Calculated properties

We ran HSE06 on CaRuCoSi2 (I-4m2) and found that its unit cell volume is 158.2 Å³ and its number of atoms in the cell is 10. We ran r²SCAN+U on monoclinic GeO₂Ti (P2/m, No. 10) and found that its unit cell volume (32 atoms) is 498.9 Å³. We ran B3LYP on In4Se3 (Pnnm) (remark: it relaxed far from the starting structure) and found that its volume of the unit cell (28 atoms) is 908.9 Å³. When rhombohedral Br₆NiPt (R3̄, No. 148) is calculated with HSE06 (remark: not the ground state), the volume of the conventional unit cell (hexagonal axes, Z = 3) is 604.3 Å³. We ran PBEsol on trigonal Be₃Se₅TeZn₃ (P3m1, No. 156) and found that its unit cell volume is 246.5 Å³ and its number of atoms in the cell is 12. When Hf4ZrTiSn2 (I4/mmm) is calculated with r2SCAN, the unit-cell volume is 337.6 Å³ and the number of atoms in the cell is 16. When cubic CaH₃Ni (Pm3̄m, No. 221) is calculated with LDA, the cell volume (5 atoms) is 40.80 Å³ and the volume per atom is 8.161 Å³. We ran r2SCAN on trigonal Al₂Bi₃O₉Ti (P3̄m1, No. 164) and found that its unit-cell volume (15 atoms) is 168.4 Å³. When tetragonal HfN₃Ti₂ (I4/mmm, No. 139) is calculated with PBEsol, the conventional cell volume (12 atoms) is 121.4 Å³. We ran PET-OMat-S (machine-learned potential) on monoclinic Te₄Ti₂Zn (C2/m, No. 12) and found that its volume of the unit cell is 352.4 Å³ and its number of formula units Z is 2. When CsCaBi (P63/mmc) is calculated with HSEsol, the cell volume V (6 atoms) is 278.0 Å³ and the volume per atom is 46.34 Å³. When orthorhombic Co₅Y (Imma, No. 74) is calculated with r2SCAN, the unit-cell volume (24 atoms) is 331.0 Å³. When tetragonal Be₂CuGaSe₄ (I4̄2m, No. 121) is calculated with r2SCAN, the cell volume V (16 atoms) is 310.6 Å³. We ran vdW-DF2 on trigonal CoCuNi (P3m1, No. 156) and found that its cell volume (Z = 1) is 36.08 Å³. When tetragonal Sc₄Zr₅ (I4/mmm, No. 139) is calculated with PET-OMAD-S (machine-learned potential), the volume of the unit cell (18 atoms) is 408.0 Å³. We ran LDA on tetragonal Ba₂Bi₂SSr₂ (I4/mmm, No. 139) and found that its cell volume V (Z = 2) is 527.1 Å³. When Rb2SrSn2S4 (C2/m) is calculated with LDA, the unit cell volume (Z = 2) is 500.7 Å³. We ran rev-vdW-DF2 on hexagonal NbSiTi (P6̄2m, No. 189) and found that its unit cell volume (Z = 3) is 142.8 Å³. We ran SCAN0 on ScCuTe2 (P-421m) and found that its unit cell volume (8 atoms) is 200.9 Å³ and its volume per atom is 25.11 Å³. When SnSi2 (P-3m1) is calculated with MACE-MPA-0 (machine-learned potential), the conventional cell volume (6 atoms) is 148.5 Å³. When trigonal CdSSeZn (P3m1, No. 156) is calculated with WC, the unit cell volume is 95.26 Å³ and the number of formula units Z is 1. When orthorhombic AuGa₃Pd (Immm, No. 71) is calculated with r2SCAN, the unit-cell volume (20 atoms) is 340.0 Å³. When orthorhombic AuCu₄Pd₅ (Amm2, No. 38) is calculated with HSE06, the volume of the unit cell (20 atoms) is 281.0 Å³. We ran r²SCAN+rVV10 on Ga5BiP4 (P1) and found that its cell volume is 1710 Å³ and its number of atoms in the cell is 80. When trigonal K₃O₉PTa₂ (P3̄m1, No. 164) is calculated with r2SCAN, the volume of the unit cell is 167.7 Å³ and the number of atoms in the cell is 15. We ran MACE-MPA-0 (machine-learned potential) on monoclinic NbO₄Y (P2/c, No. 13) and found that its unit cell volume (Z = 2) is 152.8 Å³ and its volume per atom is 12.73 Å³. When MoWS4 (P-6m2) is calculated with HSE06+D3(BJ), the unit cell volume is 100.1 Å³ and the number of atoms in the cell is 6. When Tl6TeO12 (R-3) is calculated with r²SCAN+rVV10, the unit cell volume (hexagonal axes, Z = 3) is 768.4 Å³ and the volume per atom is 13.48 Å³. When delta-H₂Zr (Fm3̄m, No. 225) is calculated with PBE, the unit cell volume (Z = 4) is 110.3 Å³. We ran r2SCAN on orthorhombic Cu₃Ir₂Sr (Cmmm, No. 65) and found that its unit cell volume (Z = 2) is 196.7 Å³. When tetragonal S₅SbTa (I4mm, No. 107) is calculated with PBEsol, the unit cell volume (Z = 2) is 461.7 Å³. We ran r²SCAN+U on rhombohedral O₁₄SnTi₃Y₄ (R3̄m, No. 166) and found that its cell volume V (hexagonal axes, 66 atoms) is 791.3 Å³ and its volume per atom is 11.99 Å³.